Formula & Space group & Method & Remark & Result \\
\hline
YNbO$_4$ & P2$_1$/c, monoclinic & SevenNet-l3i5 (machine-learned potential) & - & cell volume V (12 atoms) 163.4 Å³ \\
PbSn2S6 & P-31m & HSE06+D3 & - & cell volume V (Z = 1) 199.4 Å³; volume per atom 22.16 Å³ \\
CuAsTe & Pbcn, orthorhombic & PET-OMat-S (machine-learned potential) & - & cell volume V (Z = 24) 1825 Å³; volume per atom 25.35 Å³ \\
Li3VO4 & P2/c & SevenNet-l3i5 (machine-learned potential) & - & cell volume V (16 atoms) 140.5 Å³ \\
Nb$_2$MoPt & Fm$\bar{3}$m, cubic & SevenNet-l3i5 (machine-learned potential) & - & cell volume V 269.3 Å³; number of formula units Z 4 \\
LiCuS & Cmcm, orthorhombic & r²SCAN+D4 & - & cell volume V 200.3 Å³; number of formula units Z 4 \\
HgIn$_2$Se$_4$ & P$\bar{4}$2m, tetragonal & optB88-vdW & - & cell volume V (7 atoms) 210.6 Å³; volume per atom 30.09 Å³ \\
cubic double perovskite Sr$_2$NiWO$_6$ & - & r2SCAN & - & cell volume V (Z = 4) 491.9 Å³ \\
Hf$_7$RuO$_{16}$ & P1, triclinic & r2SCAN & - & cell volume V (24 atoms) 267.4 Å³; volume per atom 11.14 Å³ \\
BaHgAsF & P4/nmm, tetragonal & LDA & - & cell volume V 174.2 Å³; number of formula units Z 2; volume per atom 21.78 Å³ \\
MoReSe4 & P-6m2 & PBE+D3(BJ) & - & cell volume V (6 atoms) 116.0 Å³ \\
Ni$_2$P & P$\bar{6}$2m, hexagonal & vdW-DF3-opt2 & - & cell volume V 99.36 Å³; number of atoms in the cell 9 \\
SnGeHfO6 & P312 & optB88-vdW & - & cell volume V (9 atoms) 103.4 Å³; volume per atom 11.49 Å³ \\
CaCu5-type LaCo$_5$ & - & PBEsol & - & cell volume V 82.56 Å³; number of formula units Z 1 \\
Li$_2$MoO$_4$ & I$\bar{4}$2m, tetragonal & r2SCAN & - & cell volume V (Z = 2) 186.1 Å³ \\
Nb2TiSiC4 & P3m1 & LDA & - & cell volume V 99.55 Å³; number of atoms in the cell 8; volume per atom 12.44 Å³ \\
Ba$_3$ZnO$_4$ & R$\bar{3}$c, rhombohedral & r2SCAN & - & cell volume V (hexagonal axes) 894.7 Å³; number of formula units Z 6; volume per atom 18.64 Å³ \\
CrMoN$_2$ & Pnnm, orthorhombic & PBE & doubtful: the cells may differ in a second way, such as a distortion that only some of them made, so their differences needn't come from the stated change & cell volume V (8 atoms) 73.45 Å³ \\
La$_2$NCl$_3$ & P4$_2$/mcm, tetragonal & r²SCAN+rVV10 & - & cell volume V (12 atoms) 289.9 Å³ \\
CaCdO2 & Pmma & HSE06 & - & cell volume V (8 atoms) 126.3 Å³ \\
C$_2$GeSi$_9$ & P3m1, trigonal & PET-MAD-S 1.6 (machine-learned potential) & - & cell volume V 203.8 Å³; number of formula units Z 1; volume per atom 16.99 Å³ \\
RaPb$_2$S$_3$ & Immm, orthorhombic & r²SCAN+rVV10 & - & cell volume V (12 atoms) 351.5 Å³ \\
Ti$_2$NbVS$_8$ & Pmmm, orthorhombic & PBE & - & cell volume V 234.3 Å³; number of formula units Z 1; volume per atom 19.52 Å³ \\
SrMgCdSbBi & Cm, monoclinic & PBEsol & - & cell volume V (Z = 2) 303.8 Å³ \\
Sc$_3$RuPd$_2$ & P4/mmm, tetragonal & PET-OMAD-S (machine-learned potential) & - & cell volume V (6 atoms) 101.1 Å³ \\
InGa$_5$As$_6$ & P$\bar{4}$m2, tetragonal & GFN1-xTB (tight binding) & - & cell volume V (Z = 1) 290.6 Å³; volume per atom 24.21 Å³ \\
TiNb2B4 & Immm & r2SCAN & - & cell volume V (Z = 2) 142.8 Å³ \\
KYSe2 & C2/m & TM & - & cell volume V (8 atoms) 230.6 Å³ \\
ZrMnRhGe & F$\bar{4}$3m, cubic & r2SCAN & - & cell volume V (Z = 4) 234.3 Å³ \\
B3 MgS & - & LDA & - & cell volume V (8 atoms) 174.7 Å³ \\
YSc$_2$Ga$_2$N$_5$ & R3m, rhombohedral & SevenNet-0 (machine-learned potential) & - & cell volume V (hexagonal axes, 30 atoms) 342.0 Å³ \\
Ag$_3$SnCl$_7$ & Cm, monoclinic & r²SCAN+rVV10 & - & cell volume V (22 atoms) 525.6 Å³ \\